formula  symmetry  case  functional  remark  result  experimental value
hexagonal titanium monoselenide  P-6m2, No. 187  -  r2SCAN  -  average volume of titanium atoms by Bader partitioning 11.7 Å3; average volume of selenium atoms by Bader partitioning 22.5 Å3  -
rhombohedral Cd4SeS3  R3m, No. 160  -  HSE06 + spin-orbit coupling  -  S (undoped, τ ∝ 1/DOS, 900 K) -900 uV/K  -
monoclinic Rb6AlSb3  P2_1/m, No. 11  121Sb Mössbauer spectroscopy  r²SCAN+rVV10  -  site-averaged isomer shift δIS (rel. to InSb) 0.94 mm/s  -
monoclinic K3Ag2AuF6  C2/m, No. 12  -  r²SCAN+D3(BJ)-ATM  -  min. optical phonon freq. at Γ (imag. as negative) -27.69 cm-1; ε∞ (isotropic average) 2.611; mean long-wavelength refractive index 1.616  -
monoclinic Sr2GdIrO6  C2/m, No. 12  -  r2SCAN  -  m(Gd) 6.81 μB; m(Ir) -0.85 μB  -
ZnInGaSe3S  P1  at 300 K  r²SCAN+rVV10  -  median phonon mean free path for heat conduction 100 nm; median group velocity of heat-carrying phonons 2.1 km s⁻¹; median lifetime of heat-carrying phonons 41 ps  -
CdSeS (S content 88.6%)  F-43m, No. 216  statistically disordered mixed crystal  r²SCAN+rVV10  -  mixing enthalpy ΔH_mix 1.6 meV atom⁻¹; enthalpic interaction parameter 0.031 eV per shared site; ρ_calc 4.90 g/cm3; excess volume relative to Vegard's law -0.1 %  -
rhombohedral BeZnTe2  R3m, No. 160  -  HSE06  -  theoretical direct band gap 2.985 eV  -
tetragonal thorium germanate  I4_1/amd, No. 141  -  r2SCAN  -  electron polaron coupling constant α 2.17; e⁻ polaron binding energy 146 meV; effective mass of the electron polaron 0.84 m₀; valence-band Fröhlich constant 3.97; stabilisation energy of the hole polaron 276 meV; average LO phonon energy 65 meV  -
ScAlB4  Pbam  -  r2SCAN  -  bulk resistivity times mean free path along the axis where the product is largest 32.4 ×10⁻¹⁶ Ω m²  -
monoclinic La4SiAs2S  P2/m, No. 10  -  r²SCAN+rVV10  -  Fermi-level DOS projected onto La 5d orbitals (per eV per La atom) 0.12; Fermi-level DOS projected onto La 4f orbitals (per eV per La atom) 0.024; Fermi-level DOS projected onto Si 3p orbitals (per eV per Si atom) 0.29; Fermi-level DOS projected onto As 4s orbitals (per eV per As atom) 0.001; Fermi-level DOS projected onto As 4p orbitals (per eV per As atom) 0.068; Fermi-level DOS projected onto S 3p orbitals (per eV per S atom) 0.009  -
rhombohedral CaSc2ZrO6  R-3, No. 148  -  r²SCAN+rVV10  doubtful  hole eff. mass (directional harmonic avg.) 1.226 m₀  -
Nb5Si3/Si(001) interface, with P segregation  -  -  r2SCAN  -  interfacial energy per unit area (γ_int) 1.35 J/m²  -
CuAu-ordered InAlAs2  P-4m2  -  r2SCAN  -  theoretical band-gap energy 1.20 eV  -
rhombohedral AuCuO2  R-3m, No. 166  -  MACE-MPA-0 (machine-learned potential)  -  ΔHf -0.18 eV/atom  -
rhombohedral InGeTe3  R-3, No. 148  -  r²SCAN+rVV10  -  n(Te 5s) per atom summed over filled states 1.8; barycentre of the filled part of the Te 5s band referenced to the valence band edge Ev -10.58 eV; n(Te 5p) per atom summed over filled states 4.2; barycentre of the filled part of the Te 5p band referenced to the valence band edge Ev -2.11 eV  -
tetragonal ZrRu2Si2  I4/mmm, No. 139  -  r2SCAN  -  average volume of zirconium atoms by Bader partitioning 14.4 Å3; average volume of ruthenium atoms by Bader partitioning 18.9 Å3; average volume of silicon atoms by Bader partitioning 12.7 Å3  -
monoclinic AlB2N3  Cm, No. 8  under 5 GPa  HSE06+BSE  -  binding energy of the lowest Q = 0 exciton 0.362 eV; lowest bright exciton energy 4.222 eV; refractive index at 589 nm including excitonic effects 2.306  -
Y2CoGa8  P4/mmm  -  r2SCAN  without LO-TO splitting  maximum zone-center phonon frequency (no LO-TO splitting) 250 cm-1  -
amorphous In–Ga–O (28.4 at.% In, 11.6 at.% Ga and 60 at.% O)  -  -  r²SCAN+rVV10  a learned potential made the glass; this method failed its lab check; its conductivities tend to be low  harmonic Allen-Feldman heat conductivity at 300 K 0.778 W/(m K); thermal diffusivity at 300 K 0.314 mm²/s  -
tetragonal Zr6PdPt  I4/mmm, No. 139  -  r2SCAN  -  elastic tensor component C11 183 GPa; elastic tensor component C12 99.9 GPa; elastic tensor component C13 98.8 GPa; elastic tensor component C33 134 GPa; elastic tensor component C44 69.7 GPa; elastic tensor component C66 58.6 GPa  -
beta-berlinite (aluminum orthophosphate)  -  -  GW (G₀W₀@r²SCAN)  -  theoretical band-gap energy 9.46 eV  AlPO4 (phase not stated): optical gap 8.1 eV
amorphous Sn–Ga–W–O (20.7 at.% Sn, 8.7 at.% Ga, 4 at.% W and 66.6 at.% O)  -  -  r²SCAN+rVV10  a learned potential made the glass; this method failed its lab check; its conductivities tend to be low  AF thermal conductivity at 600 K 0.821 W/(m K)  -
orthorhombic CuInO(PO4)  Pnma, No. 62  -  r2SCAN  -  n(P 3p) per atom summed over filled states 1.0; barycentre of the filled part of the P 3p band referenced to the valence band edge Ev -5.93 eV; n(O 2p) per atom summed over filled states 5.0; barycentre of the filled part of the O 2p band referenced to the valence band edge Ev -3.56 eV  -